Computed values

formula, symmetry, system, method, result
GaSbO4, I41md, temperature: 300, "PET-MAD, anharmonic (SCPH), on a structure that the potential relaxed and DFT didn't", "lowest static frequency in the superlattice at 300 K by SCPH in a learned potential 70 cm⁻¹; static frequency of the softest mode that doubles the cell at 300 K by SCPH in a learned potential 100 cm⁻¹; static frequency of the lowest optical mode at Γ, if it's polar, at 300 K by SCPH in a learned potential 126 cm⁻¹; anharmonicity σ at 300 K by SCPH in a learned potential 0.18; vibrational free energy at 300 K by SCPH in a learned potential 53.2 meV per atom; temperature from which it is stable by SCPH in a learned potential 0.0 K"
chalcopyrite ZnSiAs₂, -, temperature: 300, "PET-OMat, anharmonic (SCPH), on a structure that the potential relaxed and DFT didn't", "lowest static frequency in the superlattice at 300 K by SCPH in a learned potential 46 cm⁻¹; static frequency of the softest mode that doubles the cell at 300 K by SCPH in a learned potential 58 cm⁻¹; static frequency of the lowest optical mode at Γ, if it's polar, at 300 K by SCPH in a learned potential 70 cm⁻¹; anharmonicity σ at 300 K by SCPH in a learned potential 0.20; vibrational free energy at 300 K by SCPH in a learned potential -10.8 meV per atom; temperature from which it is stable by SCPH in a learned potential 0.0 K"
Cu₃SbS₄, I4̄2m, temperature: 300, "PET-MAD, anharmonic (SCPH), on a structure that the potential relaxed and DFT didn't", "lowest static frequency in the superlattice at 300 K by SCPH in a learned potential 37 cm⁻¹; static frequency of the softest mode that doubles the cell at 300 K by SCPH in a learned potential 58 cm⁻¹; static frequency of the lowest optical mode at Γ, if it's polar, at 300 K by SCPH in a learned potential 73 cm⁻¹; anharmonicity σ, with zero-point motion, at 300 K by SCPH in a learned potential 0.31; vibrational free energy at 300 K by SCPH in a learned potential -18.0 meV per atom; temperature from which it is stable by SCPH in a learned potential 0.0 K"
PbCl₂, Fm3̄m, temperature: 300, "PET-OMAD, anharmonic (SCPH) (on a structure that the potential relaxed and DFT didn't)", "lowest static frequency in the superlattice at 300 K by SCPH in a learned potential 25 cm⁻¹; static frequency of the softest mode that doubles the cell at 300 K by SCPH in a learned potential 31 cm⁻¹; static frequency of the lowest optical mode at Γ, if it's polar, at 300 K by SCPH in a learned potential 70 cm⁻¹; anharmonicity σ at 300 K by SCPH in a learned potential 0.45; vibrational free energy at 300 K by SCPH in a learned potential -62.1 meV per atom; temperature from which it is stable by SCPH in a learned potential 0.0 K"
KCaF3, R-3c, temperature: 300, "PET-OMAD, anharmonic (SCPH) (on a structure that the potential relaxed and DFT didn't)", lowest static frequency in the superlattice at 300 K by SCPH in a learned potential 28 cm⁻¹; static frequency of the softest mode that doubles the cell at 300 K by SCPH in a learned potential 39 cm⁻¹; anharmonicity σ at 300 K by SCPH in a learned potential 0.35; vibrational free energy at 300 K by SCPH in a learned potential -16.6 meV per atom; temperature from which it is stable by SCPH in a learned potential 120 K
CaCuCl₃, C2/m, temperature: 300, "PET-OMAD, anharmonic (SCPH) (on a structure that the potential relaxed and DFT didn't)", lowest static frequency in the superlattice at 300 K by SCPH in a learned potential 10 cm⁻¹; static frequency of the softest mode that doubles the cell at 300 K by SCPH in a learned potential 14 cm⁻¹; anharmonicity σ at 300 K by SCPH in a learned potential 0.42; vibrational free energy at 300 K by SCPH in a learned potential -36.4 meV per atom; temperature from which it is stable by SCPH in a learned potential 0.0 K
Ca₄Cu₃In₂P₅, P6̄m2, temperature: 300, "PET-MAD, anharmonic (SCPH), on a structure that the potential relaxed and DFT didn't", lowest static frequency in the superlattice at 300 K by SCPH in a learned potential 41 cm⁻¹; static frequency of the softest mode that doubles the cell at 300 K by SCPH in a learned potential 69 cm⁻¹; anharmonicity σ at 300 K by SCPH in a learned potential 0.21; vibrational free energy at 300 K by SCPH in a learned potential -12.2 meV per atom; temperature from which it is stable by SCPH in a learned potential 0.0 K
PbICl, Pnma, temperature: 300, "PET-OMAD, anharmonic (SCPH) (on a structure that the potential relaxed and DFT didn't)", lowest static frequency in the superlattice at 300 K by SCPH in a learned potential 17 cm⁻¹; static frequency of the softest mode that doubles the cell at 300 K by SCPH in a learned potential 17 cm⁻¹; anharmonicity σ at 300 K by SCPH in a learned potential 0.44; vibrational free energy at 300 K by SCPH in a learned potential -80.5 meV per atom; temperature from which it is stable by SCPH in a learned potential 0.0 K
TlInCl₂, Fm3̄m, temperature: 300, "PET-OMAD, anharmonic (SCPH) (on a structure that the potential relaxed and DFT didn't)", "lowest static frequency in the superlattice at 300 K by SCPH in a learned potential 6 cm⁻¹; static frequency of the softest mode that doubles the cell at 300 K by SCPH in a learned potential 6 cm⁻¹; static frequency of the lowest optical mode at Γ, if it's polar, at 300 K by SCPH in a learned potential 41 cm⁻¹; anharmonicity σ at 300 K by SCPH in a learned potential 0.60; vibrational free energy at 300 K by SCPH in a learned potential -97.7 meV per atom"
LiLaTe₂, R3̄m, temperature: 300, "PET-MAD, anharmonic (SCPH), on a structure that the potential relaxed and DFT didn't", lowest static frequency in the superlattice at 300 K by SCPH in a learned potential 13 cm⁻¹; static frequency of the softest mode that doubles the cell at 300 K by SCPH in a learned potential 19 cm⁻¹; anharmonicity σ at 300 K by SCPH in a learned potential 0.33; vibrational free energy at 300 K by SCPH in a learned potential -58.3 meV per atom; temperature from which it is stable by SCPH in a learned potential 0.0 K
NaCdSb, P63mc, temperature: 300, "PET-OMAD, anharmonic (SCPH) (on a structure that the potential relaxed and DFT didn't)", lowest static frequency in the superlattice at 300 K by SCPH in a learned potential 21 cm⁻¹; static frequency of the softest mode that doubles the cell at 300 K by SCPH in a learned potential 31 cm⁻¹; anharmonicity σ at 300 K by SCPH in a learned potential 0.28; vibrational free energy at 300 K by SCPH in a learned potential -54.6 meV per atom; temperature from which it is stable by SCPH in a learned potential 0.0 K
Ca₃SiO, P6₃/mmc, temperature: 300, "PET-OMat, anharmonic (SCPH), on a structure that the potential relaxed and DFT didn't", "lowest static frequency in the superlattice at 300 K by SCPH in a learned potential -17 cm⁻¹; static frequency of the softest mode that doubles the cell at 300 K by SCPH in a learned potential 34 cm⁻¹; anharmonicity σ, with zero-point motion, at 300 K by SCPH in a learned potential 0.25; temperature from which it is stable by SCPH in a learned potential 740 K"
NaAlSiO₄, I4̄, temperature: 300, "PET-MAD, anharmonic (SCPH), on a structure that the potential relaxed and DFT didn't", "lowest static frequency in the superlattice at 300 K by SCPH in a learned potential 46 cm⁻¹; static frequency of the softest mode that doubles the cell at 300 K by SCPH in a learned potential 46 cm⁻¹; static frequency of the lowest optical mode at Γ, if it's polar, at 300 K by SCPH in a learned potential 127 cm⁻¹; anharmonicity σ at 300 K by SCPH in a learned potential 0.21; vibrational free energy at 300 K by SCPH in a learned potential 62.9 meV per atom; temperature from which it is stable by SCPH in a learned potential 0.0 K"
Na2Li2Cu2Se3, I4mm, temperature: 300, "PET-MAD, anharmonic (SCPH), on a structure that the potential relaxed and DFT didn't", "lowest static frequency in the superlattice at 300 K by SCPH in a learned potential 17 cm⁻¹; static frequency of the softest mode that doubles the cell at 300 K by SCPH in a learned potential 25 cm⁻¹; static frequency of the lowest optical mode at Γ, if it's polar, at 300 K by SCPH in a learned potential 36 cm⁻¹; anharmonicity σ at 300 K by SCPH in a learned potential 0.42; vibrational free energy at 300 K by SCPH in a learned potential -28.2 meV per atom; temperature from which it is stable by SCPH in a learned potential 0.0 K"
Ba2TeF2, I4/mmm, temperature: 300, "PET-OMAD, anharmonic (SCPH), on a structure that the potential relaxed and DFT didn't", "lowest static frequency in the superlattice at 300 K by SCPH in a learned potential 20 cm⁻¹; static frequency of the softest mode that doubles the cell at 300 K by SCPH in a learned potential 33 cm⁻¹; static frequency of the lowest optical mode at Γ, if it's polar, at 300 K by SCPH in a learned potential 73 cm⁻¹; anharmonicity σ at 300 K by SCPH in a learned potential 0.31; vibrational free energy at 300 K by SCPH in a learned potential -41.9 meV per atom; temperature from which it is stable by SCPH in a learned potential 0.0 K"